DFT results

* Ba3InGaGe2 [Imm2]: r²SCAN mean Bader charge on barium atoms 1.19 e, mean Bader charge on indium atoms -0.39 e, mean Bader charge on gallium atoms -0.48 e, mean Bader charge on germanium atoms -1.34 e
* SrCa₂SnBr₈ [P2/m]: HSE06 calculated E_gap 3.99 eV
* Sc₂WO₆ [P4₂/mnm], Zr dopant on a Sc site (Zr_{Sc}), in the growth environment that most promotes this defect: r2SCAN with HSE06 band edges (remark: further charges may be stable) formation energy at the VBM for charge state +1 -2.69 eV
* FeCo₂ [I4/mmm]: r2SCAN+SOC orbital moment of Co for c-axis magnetisation 0.061 Bohr magnetons, cobalt orbital moment m_orb for S ∥ a 0.065 Bohr magnetons
* Ba₂CaB₂Se₅S [P1]: r²SCAN directional harmonic mean hole mass ⟨1/m_h*⟩⁻¹ 0.671 m₀, maximum phonon frequency at Γ (simulation cell) 815.8 1/cm, E_mix (ref. Ba₂CaB₂S₆ and Ba₂CaB₂Se₆, both C2/m) 1.540 meV per atom
* ZrSnPtS6 [P3m1], +1% biaxial strain in the (0001) plane, other dimensions held: ωB97X calculated minimum direct band gap 6.480 eV
* CuMnSbO6 [P42nm], (100) surface, ending in 3 O over CuMnSb, pattern: 2 of 2 that end so, from the bulk band edges: HSE06 surface ionization energy 8.81 eV
* MnAuTe₄ [C2/m]: r2SCAN+SOC Mn orbital magnetic moment (spin quantization axis along b) 0.033 Bohr magnetons
* AlSb(100) with a CdSnAs₂(100) overlayer, coincidence cell 2: r2SCAN+rVV10 with dielectric-dependent hybrid r2SCAN band edges (remark: not checked against measurements) valence band offset ΔE_v (positive if lower in AlSb) 0.00 eV, conduction band offset ΔE_c (positive if lower in AlSb) -1.49 eV
* non-crystalline ZrBiOx (Zr:Bi = 60:40): r2SCAN+rVV10 (remark: a learned potential made the glass) κ_min (Cahill-Pohl, 300 K) 0.75 W/mK, Cahill-Pohl lower limit to the thermal conductivity at high T 0.81 W/mK, longitudinal elastic wave speed 4.17 km/s, transverse speed of sound 2.22 km/s
* La5AgSn2 [I4/mmm]: r²SCAN reflectance at 450 nm 48 %, reflectance at 550 nm 61 %, reflectance at 633 nm 60 %, reflectance at 650 nm 60 %
* wurtzite AlN [P6₃mc], S-Sc pair (S_{N}–Sc_{Al}): HSE06 (remark: at or just beyond a band edge in HSE06) E(-/0) - E_VBM 5.70 eV, E_CBM - E(-/0) -0.10 eV
* LaTeCl [P4/nmm]: r2SCAN+rVV10 phonon free energy at 50 K 23 meV per atom, phonon free energy at 100 K 17 meV per atom, phonon free energy at 200 K -7 meV per atom, phonon free energy at 298 K -43 meV per atom, phonon free energy at 600 K -197 meV per atom, phonon free energy at 1000 K -461 meV per atom
* CsRb2Cu3As2 [R-3m]: r2SCAN+rVV10 modulus of rigidity 12.7 GPa, Young's modulus 32.9 GPa, ν 0.30, density ρ 4.94 g/cc, bulk modulus 26.8 GPa, universal anisotropy index A^U 1.6
* IrPtSn₄ [P4/mmm], biaxial ε_∥ = -1.6%, (001) plane: PET-OMat-S (machine-learned potential) strain energy per atom 4.987 meV per atom, mean in-plane stress (negative in compression) -2.161 GPa
* Ca₃PbS₄ [Pmmm]: an optimally tuned hybrid (PBE-based, with a spin-orbit correction) calculated band gap indirectness (E_dir − E_g) from the optimally tuned hybrid 0.00 eV
* TaCo₃ [R-3m]: r²SCAN plasma energy ħω_p 2.79 eV, rms Fermi velocity ⟨v_F²⟩^(1/2) 2.15 ×10⁵ m/s, bulk resistivity × electron mean free path 18.1 ×10⁻¹⁶ Ω m², lowest free-carrier plasma energy 2.55 eV, maximum Drude plasma frequency 2.90 eV, ρλ product along the best axis 17.4 ×10⁻¹⁶ Ω m²
* (0001)-oriented Mg₂AgB₂ surface [R-3m]: r²SCAN surface energy 1.02 J/m2
* LaY₂Zr [R3m]: r²SCAN magnetic moment on the lanthanum atom 0.09 Bohr magnetons
* Ba₂HfF₈ [Cm]: r²SCAN C44 37.8 GPa, C55 34.0 GPa, C66 43.4 GPa, C15 -5.1 GPa, C25 -3.6 GPa, C35 -10.5 GPa
* spinel MnV₂O₄: BLYP total magnetic moment per atom 0.14 μB per atom; vs measured: saturation moment per atom = 0.3 μB (spinel)
* VNi₄Al₃ [P4/mmm]: r²SCAN plasma energy ħω_p 3.54 eV, rms Fermi velocity ⟨v_F²⟩^(1/2) 3.33 ×10⁵ m/s, bulk resistivity × electron mean free path 14.0 ×10⁻¹⁶ Ω m², lowest free-carrier plasma energy 3.54 eV, maximum Drude plasma frequency 3.55 eV, ρλ product along the best axis 13.6 ×10⁻¹⁶ Ω m²
* (1 1 0)-oriented LaYPdCu surface [F-43m], film thickness 5.0 Å: r2SCAN+SOC workfunction 2.68 eV
* ZnAl₂Te₄ [P2]: r2SCAN+rVV10 ΔE_f -0.48 eV/atom